First-principles data

Q: What does r2SCAN+U give for CrP3O9 (space group P21/c)?
A: The highest phonon frequency ω_max is 1354 1/cm, the frequency of the highest longitudinal optical (LO) mode at the Γ point is 1335 1/cm, the phonon band centre is 552 1/cm, the equivalent Debye temperature for the first phonon frequency moment is 1059 K, the largest frequency gap in the phonon band structure is 94 1/cm and the E_ZPE is 102.6 meV per atom.

Task: estimate the r2SCAN meta-GGA result for trigonal NaKSbH (space group No. 156).
Answer: mean atomic volume 29.3 Å³/atom

Task: estimate the HSE06+D3 result for triclinic C13H6S12 (space group No. 2) (at 0.5 gigapascals).
Answer: m_e* 2.62 mₑ

Q: What does r2SCAN meta-GGA give for monoclinic PaCr2Li3Se6 (space group No. 12)?
A: The magnitude of the Cr spin magnetic moment with spin-orbit coupling is 3.48 Bohr magnetons, the magnitude of the Pa spin magnetic moment with spin-orbit coupling is 0.58 Bohr magnetons and the net spin moment with SOC is 7.94 μB per formula unit.

Task: estimate the DFT (PBEsol) result for Ni3GeSi2 (space group P21/m).
Answer: mean atomic volume 11.8 Å³/atom

Task: estimate the HSE06+SOC result for free holes in tetragonal InZn2AgTe4 (space group No. 121).
Answer: 900 K Seebeck coefficient when doped to 1e+18 carriers per cubic centimeter 610 uV/K, 900 K Seebeck coefficient when doped to 1e+19 carriers per cubic centimeter 413 uV/K, 900 K Seebeck coefficient when doped to 1e+20 carriers per cubic centimeter 226 uV/K and 900 K Seebeck coefficient when doped to 1e+21 carriers per cubic centimeter 87 uV/K

Task: estimate the r2SCAN meta-GGA result for rhombohedral ZnAg2CuY4 (space group No. 166).
Answer: second-order elastic constant C11 118 GPa, second-order elastic constant C12 50.6 GPa, second-order elastic constant C13 45.2 GPa, second-order elastic constant C33 123 GPa, second-order elastic constant C44 30.5 GPa and second-order elastic constant C14 -4.2 GPa

Q: What does r2SCAN+rVV10 give for monoclinic AgK2I4 (space group No. 11)?
A: The calculated E_gap is 0.00 eV.